compound & space group & method & remark & result \\
\hline
Hg-Pt-Pd compound HgPt$_{5}$Pd$_{2}$ & I4/mmm, No. 139 & LDA+SOC & - & volume of the conventional unit cell 240.6 Å³; number of atoms in the cell 16; volume per atom 15.04 Å³ \\
Hf-Au compound HfAu$_{5}$ & C2/m, No. 12 & DFT-r2SCAN & - & volume of the unit cell (12 atoms) 216.6 Å³; volume per atom 18.05 Å³ \\
AlB4P4Sb & I-4 & DFT-r2SCAN & - & unit cell volume (Z = 2) 288.0 Å³ \\
scandium tin nitride (Sc$_{7}$Sn$_{3}$N$_{2}$) & I4/mmm, No. 139 & DFT-r2SCAN & - & conventional cell volume (Z = 2) 462.5 Å³ \\
tungsten molybdenum nitride (WMo$_{3}$N$_{6}$) & P$\bar{6}$2m, No. 189 & DFT-r2SCAN & - & unit cell volume (10 atoms) 110.0 Å³ \\
lanthanum yttrium tantalum nitride (LaY$_{7}$Ta$_{24}$N$_{48}$) & Cm, No. 8 & r2SCANh & - & conventional cell volume (160 atoms) 1819 Å³; volume per atom 11.37 Å³ \\
In$_{3}$P$_{2}$As & I$\bar{4}$m2, No. 119 & GFN1-xTB (tight binding) & - & unit cell volume (12 atoms) 324.5 Å³ \\
molybdenum indium gallium oxide (Mo$_{2}$InGaO$_{8}$) & C2, No. 5 & DFT-PBEsol & doubtful & conventional cell volume 263.1 Å³; number of atoms in the cell 24 \\
Ag$_{2}$Sb$_{8}$O$_{21}$ & C2/m, No. 12 & DFT-r2SCAN & - & unit cell volume 715.6 Å³; number of atoms in the cell 62 \\
LiZnP & F-43m & MACE-MPA-0 (machine-learned potential) & - & volume of the conventional unit cell (Z = 4) 190.6 Å³; volume per atom 15.88 Å³ \\
platinum selenide (PtSe$_{2}$) & Fd$\bar{3}$m, No. 227 & DFT-r2SCAN & - & conventional cell volume 1146 Å³; number of atoms in the cell 48 \\
C8H7BrS2 & P-1 & r2SCAN+D3(BJ) & - & volume of the unit cell 432.3 Å³; number of atoms in the cell 36 \\
AlB2-type ZrB$_{2}$ & - & DFT-PBE & - & unit-cell volume 30.74 Å³; number of formula units Z 1 \\
Cd-Mg-Au-Sn compound CdMgAuSn & F$\bar{4}$3m, No. 216 & PW91 & - & cell volume V (Z = 4) 349.2 Å³ \\
cubic PbCsBr$_{3}$ & Pm$\bar{3}$m, No. 221 & DFT-PBEsol & - & conventional cell volume (Z = 1) 202.0 Å³ \\
NaAsP2S6 & P21 & DFT-r2SCAN & - & unit cell volume (20 atoms) 472.4 Å³ \\
Sn3SSeTe & Imm2 & DFT-PBEsol & - & volume of the conventional unit cell (Z = 2) 323.7 Å³ \\
scandium cobalt oxide (ScCoO$_{3}$) & R$\bar{3}$c, No. 167 & PET-OMat-S (machine-learned potential) & - & cell volume V (hexagonal axes, 30 atoms) 289.7 Å³ \\
SiGe & I-4m2 & GFN1-xTB (tight binding) & - & unit-cell volume 71.55 Å³; number of formula units Z 2 \\
antiperovskite Pd$_{3}$YB & - & DFT-PBEsol & - & volume of the unit cell 77.23 Å³; number of atoms in the cell 5 \\
Hg$_{3}$Mg$_{2}$S$_{4}$Te & R3m, No. 160 & BLYP+D3 & - & cell volume (hexagonal axes, 30 atoms) 808.6 Å³ \\
SrSeCl & C2/m & vdW-DF-cx & - & volume of the unit cell 315.8 Å³; number of atoms in the cell 12; volume per atom 26.32 Å³ \\
BiTaSeS2 & Pma2 & r2SCAN+D4 & - & unit cell volume 442.0 Å³; number of atoms in the cell 20 \\
Au$_{2}$TeS$_{3}$ & Cc, No. 9 & PET-OMAD-S (machine-learned potential) & - & unit cell volume 543.4 Å³; number of formula units Z 4 \\